Computed values

tetragonal MgFeRuP₂ (I4̄m2, no. 119)
functional: r2SCAN
cell volume V: 139.4 Å³
number of formula units Z: 2

Nb₂GaC MAX phase
functional: PBEsol
volume of the conventional unit cell (8 atoms): 113.4 Å³

tetragonal Pt₂CoPdNi₄Si₄ (I4mm, no. 107)
functional: PBEsol
cell volume (24 atoms): 290.9 Å³
volume per atom: 12.12 Å³

LuNiC2 (Amm2)
functional: vdW-DF2
conventional cell volume (8 atoms): 99.68 Å³

trigonal CdAs₂ (P3̄m1, no. 164)
functional: LDA
volume of the conventional unit cell (3 atoms): 62.46 Å³

tetragonal Zr₃RuLi₂ (P4/mmm, no. 123)
functional: r2SCAN
unit cell volume: 109.6 Å³
number of atoms in the cell: 6
volume per atom: 18.27 Å³

211 MAX phase Ta₂AlC
functional: OFR2
cell volume (8 atoms): 113.4 Å³

triclinic RbGaF₃ (P1̄, no. 2)
functional: r2SCAN
unit-cell volume (Z = 2): 188.5 Å³
volume per atom: 18.85 Å³

monoclinic PbSnCl₄ (P2₁/m, no. 11)
functional: r2SCAN+rVV10
unit cell volume: 310.3 Å³
number of atoms in the cell: 12

Sc2SbTe (P4/mmm)
functional: PBEsol
conventional cell volume (Z = 1): 97.57 Å³

rhombohedral NiNbF₈ (R3, no. 146)
functional: r2SCAN+U+rVV10
unit-cell volume (hexagonal axes): 1119 Å³
number of atoms in the cell: 90
volume per atom: 12.43 Å³

trigonal Nb₂SSe₃ (P3m1, no. 156)
functional: LDA
conventional cell volume: 122.8 Å³
number of formula units Z: 1
volume per atom: 20.47 Å³

orthorhombic Ca₂CuZn₃ (Fmmm, no. 69)
functional: r2SCAN
cell volume V: 1014 Å³
number of formula units Z: 8

LiInS2 (P3m1)
functional: MACE-MPA-0 (machine-learned potential)
conventional cell volume: 94.83 Å³
number of formula units Z: 1
volume per atom: 23.71 Å³

MgPd2Sn (Fm-3m)
functional: PET-OMat-S (machine-learned potential)
cell volume V: 276.1 Å³
number of atoms in the cell: 16

monoclinic ordered CdSe₀.₂₅S₀.₂₅Te₀.₅ (Pm, no. 6)
functional: PET-MAD-S 1.6 (machine-learned potential)
cell volume (8 atoms): 248.1 Å³
volume per atom: 31.01 Å³